HISS predicts that CdSnP2 chalcopyrite ([110], [001] shear strain component = +1.5%) (remark: without LO-TO splitting) has a highest zone-center phonon of 370 cm-1. hybrid DFT (HSE06) gives Ti4NiPd (Cmmm) (remark: without LO-TO splitting) a highest zone-center phonon of 335 cm-1. PET-OMAD-S (machine-learned potential) predicts that Rb3Li2I5 (Immm) (remark: without LO-TO splitting) has a highest zone-center phonon of 301 cm-1. DFT-PBEsol predicts that isoferroplatinum (FePt3) ((001) plane strained biaxially by +0.8%) (remark: not the ground state; without LO-TO splitting) has a highest zone-center phonon of 193 cm-1.